Computed values

| Compound | Space group | Method | Remark | Result |
|---|---|---|---|---|
| tetragonal Zr2Ni (110)/monoclinic La2Si2O7 (001) | - | r2SCAN+rVV10 with HSE06 band edges | this method failed a lab check: a barrier's change between two metals on one substrate | electron barrier height 2.58 eV; hole barrier height 4.37 eV |
| tetragonal Bi2O2Se (112)/tetragonal SrAu2O4 (101) | - | r2SCAN+rVV10 | - | W_sep 1.71 J/m^2; shortest interatomic distance across the interface 2.10 angstrom; interface dipole potential step ΔV 0.33 eV |
| YMgFe | #12 | r2SCAN | - | Fe-site Vzz 1.76 ×10²¹ V/m²; EFG asymmetry parameter η at the Fe site 0.07 |
| ZrMn2Ga5 | #139 | r2SCAN | metallic, and in good metals electrons carry most of the heat | bulk modulus divided by modulus of rigidity 1.40; longitudinal sound velocity 5.08 km s⁻¹; shear sound velocity 3.07 km s⁻¹; average sound velocity 3.40 km s⁻¹; θ_Debye 406 K; minimal lattice thermal conductivity (k_min) 1.0 W/mK |